First-principles data

YTaRh2 (No. 123) by r²SCAN -> mean Bader basin volume (Y) 15.5 Å³, mean Bader basin volume (Ta) 13.2 Å³, mean Bader basin volume (Rh) 22.0 Å³
Hf2TiZnN (No. 123) by r²SCAN -> field gradient Vzz (Hf) -32.8 ×10²¹ V/m², field gradient's asymmetry (Hf) 0.02, quadrupole coupling size (Hf) 2674 MHz, highest NQR line (Hf) 573 MHz, field gradient Vzz (Ti) -11.1 ×10²¹ V/m², field gradient's asymmetry (Ti) 0.00
GaSi3C3N (Pm) by r²SCAN -> energy above hull 43 meV/atom, cohesive energy 5.97 eV/atom, density 4.03 g/cm³
HgSnSe (No. 156) by r²SCAN+rVV10 -> absorption of a small sphere in water (400 to 700 nm) 7.9 μm²/μm³, absorption of a small sphere in water (700 to 1350 nm) 2.0 μm²/μm³
Na2Cd(SO4)2 (No. 15), hole-type charge carriers by HSE06 with spin–orbit coupling -> highest power factor over relaxation time (300 K) 11 ×10¹⁰ W/(m K² s), highest power factor over relaxation time (600 K) 15 ×10¹⁰ W/(m K² s), highest power factor over relaxation time (900 K) 15 ×10¹⁰ W/(m K² s)
Nb2MoO8 (No. 1), molybdenum self-interstitial (Mo_{i}) by r²SCAN with HSE06 band edges (remark: further charges may be stable) -> zero phonon line (hole capture at charge +5) 1.69 eV, relaxation energy (hole capture at charge +5) 1.26 eV, mean phonon energy (hole capture at charge +5) 65 meV, classical barrier to nonradiative capture (hole capture at charge +5) 0.04 eV
Zr8Co2N (No. 12), +2.4% axial strain in the [010] direction by r²SCAN (remark: doubtful: the average over energy may be far from the value at the Fermi level itself, and can even change the other way) -> density of states within about 0.4 eV of the Fermi level 0.899 states/eV per atom
NiSi (No. 59) by GGA-PBEsol -> density of states within about 0.4 eV of the Fermi level 0.282 states/eV per atom
amorphous Si17Te56Se27 by r²SCAN+rVV10 (remark: a learned potential made the glass) -> harmonic heat capacity (100 K) 0.183 J/(g K), harmonic heat capacity (150 K) 0.210 J/(g K), harmonic heat capacity (200 K) 0.225 J/(g K), harmonic heat capacity (250 K) 0.234 J/(g K), harmonic heat capacity (300 K) 0.240 J/(g K), harmonic heat capacity (400 K) 0.246 J/(g K)
AgGe2Br5 (No. 12), (401) surface plane by r²SCAN+rVV10 -> surface energy 0.17 J/m²
Ba3SrSb2O9 (No. 2), strontium vacancy defect (v_{Sr}), 1b lattice site, (x, y, z) = (0, 0, 0.5), growth limit where this defect forms most easily by r²SCAN with HSE06 band edges -> formation energy with Fermi level at valence band top (charge +4) 0.00 eV, formation energy with Fermi level at valence band top (charge +3) 0.62 eV, formation energy with Fermi level at valence band top (charge +2) 1.53 eV, formation energy with Fermi level at valence band top (charge +1) 2.50 eV, formation energy with Fermi level at valence band top (charge -1) 4.70 eV, formation energy with Fermi level at valence band top (charge -2) 6.07 eV
orthorhombic OsB2 (No. 59) by r²SCAN -> mean phonon frequency (Os) 164 cm-1, mean phonon frequency (B) 624 cm-1
β-gallia-structured Al2O3(100) with a Rh(111) overlayer by r²SCAN+rVV10 (remark: this method failed a lab check: a work of adhesion's change between two substrates) -> work of separation 0.79 J/m², work of adhesion (at most twice the metal's surface energy) 0.79 J/m², contact angle 135 degrees
MnIn3O6 (No. 148) by r²SCAN+U -> effective density of valence states at 300 K 3.1e+20 per cm³, distance to the next valence band of its spin 0.00 eV, distance to the valence top of the other spin 1.89 eV
BaAgPO4 (No. 112) by r²SCAN -> onset of strong absorption (10 per μm) 5.822 eV, reflectance at 589 nm 6.502 %, refractive index at 589 nm 1.685, extinction coefficient at 589 nm 0.000, refractive index at 193 nm 2.058, extinction coefficient at 193 nm 0.352
LiNbO3-type MgSnO3 by G0W0 with the Bethe-Salpeter equation (from r²SCAN) -> energy of the lowest direct exciton by G0W0 and the Bethe-Salpeter equation 4.68 eV, theoretical binding energy of the exciton that the optical gap counts 0.31 eV
TiMnGe (P-62m), double counting: fixed, bands: r2scan, kelvin: 600 by r²SCAN+DMFT at 600 K with a fixed double counting, paramagnetic -> paramagnet's gap by DMFT 0.0 eV, paramagnet's largest lasting local moment along one axis by DMFT 1.33 μB, largest instantaneous local moment along one axis by DMFT 2.37 μB
BeZn3S4 (No. 215) by N12 -> hole mass (harmonic mean over directions) 0.496 m_e
LiScPd2 (No. 123) by r²SCAN -> mean Bader basin volume (Li) 3.2 Å³, mean Bader basin volume (Sc) 10.4 Å³, mean Bader basin volume (Pd) 24.4 Å³
zircon-type ScVO4 (I41/amd), +1.5% biaxial strain in the (110) plane by MACE-MPA-0 (machine-learned potential) -> energy relative to the unstrained cell 3.462 meV/atom, mean in-plane stress, positive in tension 2.961 GPa
ZrSe3(001) with a SrMg2Sb2(10-11) overlayer by r²SCAN+rVV10 -> work of separation 0.531 J/m², shortest distance across 2.69 Å
Mn2VO5 (No. 15) by r²SCAN+U -> mean phonon frequency (Mn) 221 cm-1, mean phonon frequency (V) 420 cm-1, mean phonon frequency (O) 414 cm-1
LiLaO2 (No. 14) by r²SCAN -> bulk modulus 108 GPa
ordered MoAs1.75P0.25 (No. 156) by LDA (remark: doubtful: it includes the strain energy of another functional's geometry) -> energy of mixing from MoAs2 and MoP2 in the P-6m2 structure 6.602 meV/atom